Simulation summary

Compound & Space group & Functional & Remark & Result & experiment \\
\hline
PdFr$_{2}$Br$_{5}$ & P4/mmm & r2SCAN+rVV10 & - & effective mass of electrons in the (001) plane 4.0 mₑ; c-axis electron effective mass 0.043 mₑ & - \\
AuCuPd$_{6}$ & P4/mmm & r²SCAN & - & magnitude of m$_{s}$(Pd) with SOC 0.18 μB; total spin moment M$_{spin}$ with spin–orbit coupling (SOC) 1.04 μB per formula unit & - \\
Bi$_{2}$Mg$_{2}$Ba & I4/mmm & r2SCAN+rVV10 & - & E_above_hull 21 meV/atom; atomization energy per atom 2.96 eV/atom; D$_{calc}$ 6.26 g/cm3; DFT+SOC formation energy -0.744 eV/atom & Bi2Mg2Ba (Al2CaSi2 type, P-3m1): density 5.95 g/cm³ (X-ray density) \\
amorphous Ga$_{0.19}$Si$_{0.11}$Te$_{0.51}$Se$_{0.19}$ & - & r2SCAN+rVV10 & a learned potential made the glass & material density 4.798 g/cm3; modulus of elasticity in tension 20.626 GPa; mean coordination number ⟨r⟩ 2.813; average bond length 2.568 Å; E$_{form}$ -0.214 eV/atom & - \\